Computed values

Q: What does r2SCAN+rVV10 give for Br2Fe3O3 in Immm?
A: The theoretical density is 4.89 g cm⁻³, the decomposition energy (negative if stable) is 108 meV/atom, the cohesion energy is 4.52 eV atom⁻¹ and the total density of states (TDOS) at EF is 0.25 per eV per atom.

Task: estimate the r2SCAN+U result for CrO6OsSr2 in P4/nnc.
Answer: theoretical density 7.15 g cm⁻³ and decomposition energy (negative if stable) 7 meV/atom

Task: estimate the r2SCAN+rVV10 result for CdRb2S10Si4 in I-4.
Answer: theoretical density 2.51 g cm⁻³, decomposition energy (negative if stable) 4 meV/atom and cohesion energy 4.10 eV atom⁻¹
Experiment gives CdRb2S10Si4 (orthorhombic) a density of 2.634 g/cm³ (single crystal, calculated from X-ray cell).

Q: What does r2SCAN+rVV10 give for Pm2S in P-3m1?
A: The theoretical density is 6.26 g cm⁻³, the decomposition energy (negative if stable) is 58 meV/atom and the total density of states (TDOS) at EF is 0.54 per eV per atom.

Q: What does DFT (r2SCAN) give for Be4CMgN2 in R-3m?
A: The theoretical density is 2.86 g cm⁻³, the decomposition energy (negative if stable) is 11 meV/atom and the cohesion energy is 5.12 eV atom⁻¹.

Q: What does r2SCAN+rVV10 give for KTlTeCl6 in P312?
A: The theoretical density is 3.24 g cm⁻³, the decomposition energy (negative if stable) is 68 meV/atom and the cohesion energy is 2.73 eV atom⁻¹.

Q: What does DFT (r2SCAN) give for indium vanadate (InVO4) in Cmcm?
A: The theoretical density is 4.69 g cm⁻³ and the cohesion energy is 5.35 eV atom⁻¹.
In the lab, InVO4 (phase not stated) shows a density of 4.61 g/cm³ (crystalline phase).

Q: What does DFT (r2SCAN) give for CoFe3Ge4 in R3?
A: The theoretical density is 8.47 g cm⁻³, the decomposition energy (negative if stable) is 161 meV/atom, the cohesion energy is 4.20 eV atom⁻¹ and the total density of states (TDOS) at EF is 0.38 per eV per atom.

Q: What does DFT (r2SCAN) give for AgLiO2 in Pnma?
A: The theoretical density is 5.43 g cm⁻³, the decomposition energy (negative if stable) is 75 meV/atom and the cohesion energy is 3.36 eV atom⁻¹.

Q: What does DFT (r2SCAN) give for LaNTa8 in I4/mmm?
A: The theoretical density is 14.52 g cm⁻³, the cohesion energy is 7.40 eV atom⁻¹ and the total density of states (TDOS) at EF is 1.06 per eV per atom.

Q: What does DFT (r2SCAN) give for Gd3HgN in Pm-3m?
A: The theoretical density is 9.98 g cm⁻³, the cohesion energy is 4.42 eV atom⁻¹ and the total density of states (TDOS) at EF is 0.474 per eV per atom.

Q: What does DFT (r2SCAN) give for BaPd3Si2 in P6/mmm?
A: The theoretical density is 7.55 g cm⁻³, the cohesion energy is 4.61 eV atom⁻¹ and the total density of states (TDOS) at EF is 0.60 per eV per atom.

Q: What does DFT (PBE) give for titanium dihydride (TiH2) in P6_3mc?
A: The theoretical density is 3.74 g cm⁻³, the decomposition energy (negative if stable) is 93 meV/atom, the cohesion energy is 3.67 eV atom⁻¹ and the total density of states (TDOS) at EF is 0.30 per eV per atom.
When TiH2 (phase not stated) is measured, the density is 3800 kg/m³ (powder, approximate value) and the cohesive energy is 3.59 eV per atom.

Q: What does DFT (r2SCAN) give for cubic Laves phase Au2Na?
A: The theoretical density is 11.48 g cm⁻³, the decomposition energy (negative if stable) is -66 meV/atom, the cohesion energy is 3.02 eV atom⁻¹ and the total density of states (TDOS) at EF is 0.26 per eV per atom.

Q: What does DFT (r2SCAN) give for CsGa2Ge3SnTe2 in Amm2?
A: The theoretical density is 5.25 g cm⁻³, the decomposition energy (negative if stable) is 63 meV/atom, the cohesion energy is 3.21 eV atom⁻¹ and the total density of states (TDOS) at EF is 0.20 per eV per atom.

Task: estimate the DFT (PBE) result for antifluorite diberyllium boride in Fm-3m.
Answer: theoretical density 2.01 g cm⁻³, cohesion energy 4.53 eV atom⁻¹ and total density of states (TDOS) at EF 0.25 per eV per atom
As measured, Be2B (Fm-3m) has a density of 1.89 g/cm³ (theoretical density).

Task: estimate the DFT (r2SCAN) result for Ba3BiMn3N3 in Fmmm.
Answer: theoretical density 6.49 g cm⁻³, decomposition energy (negative if stable) 132 meV/atom and cohesion energy 3.93 eV atom⁻¹

Task: estimate the DFT (r2SCAN) result for B3Be4LiN6 in P-3m1.
Answer: theoretical density 2.71 g cm⁻³, decomposition energy (negative if stable) 314 meV/atom and cohesion energy 5.51 eV atom⁻¹

Q: What does DFT (r2SCAN) give for BeCaMgN2 in C2/m?
A: The theoretical density is 2.70 g cm⁻³, the decomposition energy (negative if stable) is 135 meV/atom and the cohesion energy is 4.43 eV atom⁻¹.

Q: What does DFT (PBE) give for BaCr2NdO6 in P4/mmm?
A: The theoretical density is 6.77 g cm⁻³, the decomposition energy (negative if stable) is 45 meV/atom and the total density of states (TDOS) at EF is 0.42 per eV per atom.

Task: estimate the DFT (r2SCAN) result for FeMn2Si in P4/nmm.
Answer: theoretical density 6.76 g cm⁻³, cohesion energy 4.20 eV atom⁻¹ and total density of states (TDOS) at EF 0.46 per eV per atom

Task: estimate the r2SCAN+rVV10 result for KLaPdO3 in C2/m.
Answer: theoretical density 5.85 g cm⁻³, decomposition energy (negative if stable) -10 meV/atom and cohesion energy 5.25 eV atom⁻¹

Task: estimate the DFT (PBE) result for Mn2S7 in C2.
Answer: theoretical density 2.25 g cm⁻³, decomposition energy (negative if stable) 26 meV/atom and cohesion energy 3.61 eV atom⁻¹

Task: estimate the r2SCAN+rVV10 result for LaTe3Tl2 in P-3m1.
Answer: theoretical density 7.20 g cm⁻³, decomposition energy (negative if stable) 92 meV/atom, cohesion energy 3.65 eV atom⁻¹ and total density of states (TDOS) at EF 0.46 per eV per atom

Q: What does DFT (r2SCAN) give for CaIn3P3 in P3m1?
A: The theoretical density is 4.51 g cm⁻³, the decomposition energy (negative if stable) is 16 meV/atom and the cohesion energy is 3.43 eV atom⁻¹.

Task: estimate the DFT (r2SCAN) result for Al4BBe2C3 in R-3m.
Answer: theoretical density 2.74 g cm⁻³, cohesion energy 5.20 eV atom⁻¹ and total density of states (TDOS) at EF 0.169 per eV per atom

Q: What does DFT (r2SCAN) give for B2Mo2W in P4/mbm?
A: The theoretical density is 11.56 g cm⁻³, the cohesion energy is 6.69 eV atom⁻¹ and the total density of states (TDOS) at EF is 0.458 per eV per atom.

Q: What does DFT (r2SCAN) give for AlNiSc in P-62m?
A: The theoretical density is 4.61 g cm⁻³, the decomposition energy (negative if stable) is 13 meV/atom, the cohesion energy is 4.73 eV atom⁻¹ and the total density of states (TDOS) at EF is 0.84 per eV per atom.

Q: What does r2SCAN+rVV10 give for monoclinic FeNbO4 in P2/c?
A: The theoretical density is 5.46 g cm⁻³ and the cohesion energy is 6.29 eV atom⁻¹.

Task: estimate the r2SCAN+rVV10 result for gamma-copper iodide in F-43m.
Answer: theoretical density 5.91 g cm⁻³, decomposition energy (negative if stable) 26 meV/atom and cohesion energy 2.96 eV atom⁻¹
When it is measured, the density is 5.667 g/cm³ (zincblende) and the cohesive energy is 2.65 eV per atom.

Task: estimate the DFT (r2SCAN) result for AsCl2Hg2 in P2_1/c.
Answer: theoretical density 6.87 g cm⁻³, decomposition energy (negative if stable) -4 meV/atom and cohesion energy 1.85 eV atom⁻¹

Q: What does r2SCAN+rVV10 give for BaCu2S2 in P-3m1?
A: The theoretical density is 5.52 g cm⁻³ and the cohesion energy is 4.38 eV atom⁻¹.